Simulation summary

## CaO3Pt in Pnma
r²SCAN results
vibrational entropy (50 K): 5.0 J/(mol K)
vibrational entropy (100 K): 23.0 J/(mol K)
vibrational entropy (200 K): 63.0 J/(mol K)
vibrational entropy (298 K): 98.0 J/(mol K)
vibrational entropy (600 K): 173.5 J/(mol K)
vibrational entropy (1000 K): 234.5 J/(mol K)

## Cu6MgO8 in Fm-3m
r²SCAN results
vibrational entropy (50 K): 14 J/(mol K)
vibrational entropy (100 K): 60 J/(mol K)
vibrational entropy (200 K): 172 J/(mol K)
vibrational entropy (298 K): 274 J/(mol K)
vibrational entropy (600 K): 499 J/(mol K)
vibrational entropy (1000 K): 682 J/(mol K)

## Ca3Cr2O12Ti3 in Ia-3d
r2SCAN+U results
vibrational entropy (50 K): 12 J/(mol K)
vibrational entropy (100 K): 66 J/(mol K)
vibrational entropy (200 K): 212 J/(mol K)
vibrational entropy (298 K): 346 J/(mol K)
vibrational entropy (600 K): 642 J/(mol K)
vibrational entropy (1000 K): 882 J/(mol K)

## AsCoMnO6 in C2/c
r2SCAN+U results
vibrational entropy (50 K): 3.6 J/(mol K)
vibrational entropy (100 K): 19.8 J/(mol K)
vibrational entropy (200 K): 72.9 J/(mol K)
vibrational entropy (298 K): 126.9 J/(mol K)
vibrational entropy (600 K): 254.7 J/(mol K)
vibrational entropy (1000 K): 362.7 J/(mol K)

## stannite-type CuGaSe4Zn2
r²SCAN results
vibrational entropy (50 K): 36.8 J/(mol K)
vibrational entropy (100 K): 105.6 J/(mol K)
vibrational entropy (200 K): 214.4 J/(mol K)
vibrational entropy (298 K): 288.0 J/(mol K)
vibrational entropy (600 K): 423.2 J/(mol K)
vibrational entropy (1000 K): 524.8 J/(mol K)

## B2Ta in I41/amd
r²SCAN results
vibrational entropy (50 K): 2.4 J/(mol K)
vibrational entropy (100 K): 11.7 J/(mol K)
vibrational entropy (200 K): 29.7 J/(mol K)
vibrational entropy (298 K): 46.8 J/(mol K)
vibrational entropy (600 K): 88.2 J/(mol K)
vibrational entropy (1000 K): 123.6 J/(mol K)
experiment: B2Ta (P6/mmm): standard entropy 44.4 J/(mol K) (298 K)

## BaBi2O6 in P-31m
r²SCAN results
vibrational entropy (50 K): 29.7 J/(mol K)
vibrational entropy (100 K): 76.5 J/(mol K)
vibrational entropy (200 K): 159.3 J/(mol K)
vibrational entropy (298 K): 225.0 J/(mol K)
vibrational entropy (600 K): 364.5 J/(mol K)
vibrational entropy (1000 K): 474.3 J/(mol K)

## Ba2O4Si in P21/m
r²SCAN results
vibrational entropy (50 K): 22.4 J/(mol K)
vibrational entropy (100 K): 61.6 J/(mol K)
vibrational entropy (200 K): 126.7 J/(mol K)
vibrational entropy (298 K): 175.7 J/(mol K)
vibrational entropy (600 K): 278.6 J/(mol K)
vibrational entropy (1000 K): 363.3 J/(mol K)
experiment: Ba2O4Si (Pnma): standard entropy 42.1 cal/(mol K) (298 K)

## AgF6InZn in P-31c
r²SCAN results
vibrational entropy (50 K): 36.0 J/(mol K)
vibrational entropy (100 K): 93.6 J/(mol K)
vibrational entropy (200 K): 191.7 J/(mol K)
vibrational entropy (298 K): 265.5 J/(mol K)
vibrational entropy (600 K): 411.3 J/(mol K)
vibrational entropy (1000 K): 523.8 J/(mol K)

## orthorhombic LiMnO2
r2SCAN+U results
vibrational entropy (50 K): 2.4 J/(mol K)
vibrational entropy (100 K): 12.4 J/(mol K)
vibrational entropy (200 K): 41.6 J/(mol K)
vibrational entropy (298 K): 68.8 J/(mol K)
vibrational entropy (600 K): 128.8 J/(mol K)
vibrational entropy (1000 K): 177.6 J/(mol K)

## H5Rb3Zn in I4/mcm
r²SCAN results
vibrational entropy (50 K): 50.4 J/(mol K)
vibrational entropy (100 K): 108.0 J/(mol K)
vibrational entropy (200 K): 184.5 J/(mol K)
vibrational entropy (298 K): 240.3 J/(mol K)
vibrational entropy (600 K): 360.0 J/(mol K)
vibrational entropy (1000 K): 461.7 J/(mol K)

## BiSnO2F in P21/m
r²SCAN results
vibrational entropy (50 K): 19.0 J/(mol K)
vibrational entropy (100 K): 49.5 J/(mol K)
vibrational entropy (200 K): 102.5 J/(mol K)
vibrational entropy (298 K): 143.0 J/(mol K)
vibrational entropy (600 K): 223.5 J/(mol K)
vibrational entropy (1000 K): 285.5 J/(mol K)